First-principles data

According to r²SCAN, Al5Si (space group P-62m) has a spectral width of the indefinite-permittivity range of 0.00 eV and an average interband ε₂ between 800 and 2500 nm of 99.

At the r²SCAN level, orthorhombic CuSb (space group Cmcm, #63) shows a spectral width of the indefinite-permittivity range of 1.44 eV and an average interband ε₂ between 800 and 2500 nm of 26.

At the r²SCAN level, rhombohedral Ga$_3$Pd$_4$Mg (space group R3, #146) shows a spectral width of the indefinite-permittivity range of 0.00 eV and an average interband ε₂ between 800 and 2500 nm of 31.

At the r²SCAN level, Sc7Au2Te2 (space group Imm2) shows a spectral width of the indefinite-permittivity range of 0.00 eV and an average interband ε₂ between 800 and 2500 nm of 25.

According to r²SCAN+rVV10, monoclinic La$_4$AsPS$_2$ (space group P2/m, #10) has a spectral width of the indefinite-permittivity range of 0.00 eV and an average interband ε₂ between 800 and 2500 nm of 0.81.

At the r²SCAN level, orthorhombic Sn$_2$Ga$_2$Y (space group Cmcm, #63) shows a spectral width of the indefinite-permittivity range of 0.00 eV and an average interband ε₂ between 800 and 2500 nm of 78.

According to r²SCAN, ErNi2Si2 (space group I4/mmm) has a spectral width of the indefinite-permittivity range of 0.00 eV and an average interband ε₂ between 800 and 2500 nm of 28.

According to r²SCAN, tetragonal Al$_2$Y$_2$La (space group P4/mbm, #127) has a spectral width of the indefinite-permittivity range of 0.00 eV and an average interband ε₂ between 800 and 2500 nm of 40.

At the r²SCAN level, monoclinic Ga$_8$AuPd$_2$ (space group C2/m, #12) shows a spectral width of the indefinite-permittivity range of 0.00 eV and an average interband ε₂ between 800 and 2500 nm of 58.

According to r²SCAN, BaAg2Au (space group R3m) has a spectral width of the indefinite-permittivity range of 0.00 eV and an average interband ε₂ between 800 and 2500 nm of 30.

According to r²SCAN, tetragonal Ir$_2$Rh$_5$Cr (space group I4/mmm, #139) has a spectral width of the indefinite-permittivity range of 0.00 eV and an average interband ε₂ between 800 and 2500 nm of 78.

According to r²SCAN, tetragonal Zn$_2$Rh$_5$Hf (space group I4/mmm, #139) has a spectral width of the indefinite-permittivity range of 0.00 eV and an average interband ε₂ between 800 and 2500 nm of 50.

According to r²SCAN, tetragonal Ir$_4$ZrY$_3$ (space group P4/mmm, #123) has a spectral width of the indefinite-permittivity range of 0.00 eV and an average interband ε₂ between 800 and 2500 nm of 44.

According to r²SCAN, orthorhombic Sn$_3$Ni$_4$Y$_2$ (space group Cmce, #64) has a spectral width of the indefinite-permittivity range of 0.00 eV and an average interband ε₂ between 800 and 2500 nm of 39.

At the r²SCAN level, YScRh2 (space group P4/mmm) shows a spectral width of the indefinite-permittivity range of 0.00 eV and an average interband ε₂ between 800 and 2500 nm of 36.

According to r²SCAN, orthorhombic Zn$_4$Rh$_4$La$_3$ (space group Immm, #71) has a spectral width of the indefinite-permittivity range of 0.00 eV and an average interband ε₂ between 800 and 2500 nm of 42.

According to r²SCAN, monoclinic BaBiC$_2$O$_6$ (space group C2/c, #15) has a spectral width of the indefinite-permittivity range of 2.16 eV and an average interband ε₂ between 800 and 2500 nm of 0.01.

At the r²SCAN+rVV10 level, beta-antimony telluride (space group C2/m, #12) shows a spectral width of the indefinite-permittivity range of 0.77 eV and an average interband ε₂ between 800 and 2500 nm of 48.

According to r²SCAN, hexagonal In$_3$Cu$_2$Y (space group P6/mmm, #191) has a spectral width of the indefinite-permittivity range of 0.00 eV and an average interband ε₂ between 800 and 2500 nm of 33.

At the r²SCAN level, monoclinic Ga$_3$Ag$_2$Ca$_2$ (space group C2/m, #12) shows a spectral width of the indefinite-permittivity range of 0.00 eV and an average interband ε₂ between 800 and 2500 nm of 42.

At the r²SCAN level, orthorhombic In$_5$Mg (space group Cmmm, #65) shows a spectral width of the indefinite-permittivity range of 0.00 eV and an average interband ε₂ between 800 and 2500 nm of 92.

According to r²SCAN, orthorhombic Rh$_8$GeSb$_2$ (space group Immm, #71) has a spectral width of the indefinite-permittivity range of 0.00 eV and an average interband ε₂ between 800 and 2500 nm of 52.

According to r²SCAN, tetragonal SnRh$_2$LaGe (space group P4/nmm, #129) has a spectral width of the indefinite-permittivity range of 0.00 eV and an average interband ε₂ between 800 and 2500 nm of 34.

According to r²SCAN, Y3Ir (space group Pnma) has a spectral width of the indefinite-permittivity range of 0.00 eV and an average interband ε₂ between 800 and 2500 nm of 34.